We ran PBEsol on orthorhombic GeTiO$_4$ (Cmmm, orthorhombic) (at the lattice parameters of GeSiO$_4$) (remark: without LO-TO splitting) and found that its maximum zone-center phonon frequency (no LO-TO splitting) is 1000 1/cm.
We ran r2SCAN on orthorhombic strontium palladium phosphide Sr$_3$Pd$_2$P$_3$ (Cmcm, orthorhombic) and found that its Im ε$_{inter}$ at ħω = 3 eV is 9.9 and its Im ε$_{inter}$ at ħω = 5 eV is 6.2.
When tetragonal Fe$_4$Pd$_{15}$Zn intermetallic (P4/mmm, tetragonal) is calculated with r2SCAN, the EFG tensor eigenvalue V$_{zz}$ for Zn is 0.41 ×10²¹ V/m², the electric field gradient asymmetry η at the zinc nucleus is 0.00, the Zn quadrupolar coupling magnitude is 1.21 MHz and the highest-frequency Zn NQR line is 0.362 MHz.
When ε-FeSi (P213) is calculated with r2SCAN, the plasma frequency is 1.64 eV, the RMS Fermi velocity is 1.90 ×10⁵ m/s and the ρλ is 35.2 ×10⁻¹⁶ Ω m².
When rhombohedral Sn$_2$Cd$_3$S$_3$Se$_2$ (R3m, rhombohedral) is calculated with SOGGA, the hole effective mass (harmonic mean over directions) is 1.283 m_e.
When orthorhombic LaFe$_2$Ga intermetallic (Pmma, orthorhombic) is calculated with r2SCAN, the EFG tensor eigenvalue V$_{zz}$ for La is 2.46 ×10²¹ V/m², the electric field gradient asymmetry η at the lanthanum nucleus is 0.34, the La quadrupolar coupling magnitude is 12.2 MHz, the highest-frequency La NQR line is 2.59 MHz, the EFG tensor eigenvalue V$_{zz}$ for Ga is 3.62 ×10²¹ V/m² and the electric field gradient asymmetry η at the gallium nucleus is 0.47.
When trigonal Zr$_2$CSb$_2$ (P$\bar{3}$m1, trigonal) is calculated with r2SCAN, the bulk modulus K is 46 GPa.
We ran OFR2 on monoclinic magnesium hafnium niobium carbide MgHfNbC (P2/m, monoclinic) (m/n superlattice, m = 1, n = 1) and found that its ΔE$_f$ is -0.45 eV/atom.
We ran HSE06 with spin–orbit coupling on electrons in monoclinic barium molybdenum oxide BaMoO$_4$ (P2$_1$/m, monoclinic) (remark: The electrons are so heavy that they may hop rather than move in bands, which the calculation assumes) and found that its maximum S²σ/τ at 300 K is 16 ×10¹⁰ W/(m K² s), its maximum S²σ/τ at 600 K is 16 ×10¹⁰ W/(m K² s) and its maximum S²σ/τ at 900 K is 15 ×10¹⁰ W/(m K² s).
When tetragonal gallium aluminum arsenide Ga$_3$Al$_2$As$_5$ (I$\bar{4}$m2, tetragonal) is calculated with r2SCAN, the unit cell dimension a is 4.014 Å, the cell length c is 28.30 Å, the theoretical density is 4.645 g/cc, the mean nearest-neighbor separation is 2.454 Å, the smallest first-neighbour distance of aluminum is 2.454 Å and the longest Al bond length in the first coordination shell is 2.457 Å.
We ran r2SCAN on the (10$\bar{1}$0) surface of hexagonal calcium palladium gold arsenide Ca$_2$PdAuAs$_2$ (P$\bar{6}$m2, hexagonal) (terminated by 2 Ca, with AuAs beneath) and found that its work function is 2.90 eV.
When trigonal GdSiBO$_5$ (P3$_1$, trigonal) is calculated with r2SCAN, the number of electrons in occupied 5d states per Gd atom is 1.1, the mean energy of the filled gadolinium 5d states measured from the valence band edge is -3.14 eV, the number of electrons in occupied 4f states per Gd atom is 7.1, the mean energy of the filled gadolinium 4f states measured from the valence band edge is -2.78 eV, the number of electrons in occupied 3p states per Si atom is 0.9 and the mean energy of the filled silicon 3p states measured from the valence band edge is -4.41 eV.
When interstitial O in X2-Y$_2$SiO$_5$ (C2/c, monoclinic) is calculated with DD-RSH-CAM, the (2+/0) transition level above the valence band is 2.31 eV, the (2+/0) transition level below the conduction band is 5.93 eV, the (0/2−) transition level above the valence band is 4.49 eV and the (0/2−) transition level below the conduction band is 3.76 eV.
We ran r2SCAN+rVV10 on orthorhombic bismuth iron oxide Bi$_3$FeO$_7$ (C222$_1$, orthorhombic) and found that its ΔE$_f$ is -1.29 eV/atom.
When V3AuN (Cmmm) is calculated with r2SCAN, the plasma frequency is 2.15 eV, the RMS Fermi velocity is 1.74 ×10⁵ m/s, the ρλ is 19.5 ×10⁻¹⁶ Ω m², the ω$_p$,min is 1.57 eV, the maximum Drude plasma frequency is 2.67 eV and the resistivity–mean free path product along the best axis is 13.1 ×10⁻¹⁶ Ω m².
We ran HSE06 on amorphous Si49Sr42Al9 oxide (remark: a learned potential made the glass) and found that its computed electronic gap counting tail states is 5.194 eV.